Computed values

LiCl [Pm-3m] by SCAN -> volume of the conventional unit cell 34.71 Å³, number of atoms in the cell 2
KGaTe2 [I-42d] by HSE06 -> unit cell volume 590.1 Å³, number of atoms in the cell 16
uraninite (uranium(IV) oxide) by HSE06+D3 -> cell volume V (Z = 4) 159.1 Å³
Ge₄TeSe₃ [R3̄m] by r2SCAN+rVV10 -> unit cell volume (hexagonal axes, 48 atoms) 1203 Å³, volume per atom 25.07 Å³
KWO3 [Pm-3m] by PET-OMAD-S (machine-learned potential) -> cell volume 60.28 Å³, number of atoms in the cell 5, volume per atom 12.06 Å³
ε-Au₃In by PET-OMat-S (machine-learned potential) -> conventional cell volume 150.8 Å³, number of formula units Z 2, volume per atom 18.86 Å³
IrCu₃ [P6₃/mmc] by PBEsol -> cell volume 96.86 Å³, number of atoms in the cell 8, volume per atom 12.11 Å³
CuIn₅ [Cmmm] by PBEsol -> cell volume (12 atoms) 272.0 Å³
strontium lithium aluminum nitride [P1̄] by RPBE -> conventional cell volume 432.7 Å³, number of formula units Z 4
SrCa₂As₂ [P3̄m1] by PBEsol -> conventional cell volume (5 atoms) 148.2 Å³
Cs₂CdS₂ [Ibam] by r2SCAN -> cell volume (20 atoms) 705.6 Å³
ScSb₃Se₄Te₂ [Pm] by r2SCAN+D3(BJ) -> volume of the conventional unit cell 282.0 Å³, number of formula units Z 1
K₂NaLiTe₂ [P4̄m2] by r2SCAN -> volume of the conventional unit cell (6 atoms) 196.5 Å³
CaMg₂AsBi [P3m1] by r2SCAN -> unit cell volume 133.4 Å³, number of formula units Z 1
AcAuZn [P63/mmc] by r2SCAN -> unit cell volume 152.7 Å³, number of formula units Z 2
Sc₆Sn₂N [Fm3̄m] by r2SCAN+D3(BJ)-ATM -> volume of the conventional unit cell 713.1 Å³, number of formula units Z 4, volume per atom 19.81 Å³
W4S5Se3 [Cm] by MACE-MPA-0+D3(BJ) (machine-learned potential) -> volume of the conventional unit cell 444.8 Å³, number of atoms in the cell 24
LiSe [P1̄] by r2SCAN -> unit cell volume (4 atoms) 84.22 Å³
BeCo [Pm3̄m] by r2SCAN -> cell volume V 17.04 Å³, number of atoms in the cell 2
FeCo₃Pd₃ [Cm] by EAM (force field) -> conventional cell volume (Z = 2) 180.7 Å³, volume per atom 12.91 Å³
bcc Fe [Im-3m] by PBE -> unit-cell volume 22.97 Å³, number of atoms in the cell 2
Zr₂Rh₂Ag [P4/mbm] by r2SCAN -> unit cell volume (10 atoms) 181.4 Å³
LiZn₂GaS₄ [I4̄2m] by MACE-MPA-0+D3(BJ) (machine-learned potential) -> volume of the unit cell 312.5 Å³, number of atoms in the cell 16
Cd5S3SeTe [R3m] by PET-OMat-S (machine-learned potential) -> unit cell volume (hexagonal axes) 862.8 Å³, number of formula units Z 3, volume per atom 28.76 Å³
RhSbTe [P213] by optB86b-vdW -> unit cell volume 267.8 Å³, number of formula units Z 4
ScRh₂Al [Fm3̄m] by r2SCAN -> volume of the conventional unit cell 236.5 Å³, number of atoms in the cell 16
DyMn₄Co₃O₁₂ [Im3̄] by PBE+U -> unit cell volume (Z = 2) 409.6 Å³
trichromium silicide [Fm3̄m] by LDA (remark: doubtful) -> cell volume V (Z = 4) 175.1 Å³, volume per atom 10.94 Å³
RbNa₂Au₃P₂ [R3̄m] by r2SCAN -> cell volume (hexagonal axes) 573.4 Å³, number of formula units Z 3
K₂ZrO₂(O₂) [C2/c] by r2SCAN -> conventional cell volume (Z = 4) 467.0 Å³
Ti2Nb2Si3 [R-3m] by OFR2 -> volume of the conventional unit cell (hexagonal axes, 21 atoms) 352.9 Å³
Sn(OH)Br [Pbam] by r2SCAN+rVV10 -> unit cell volume (32 atoms) 588.8 Å³